With HSE06 hybrid DFT, we obtain for Co3Pt2Cu7 (space group P2/m, No. 10) (remark: doubtful: it includes the strain energy of another functional's geometry) an alloy formation enthalpy from the Cmmm parent compounds Co5Cu7 and Pt5Cu7 of -76.14 meV per atom.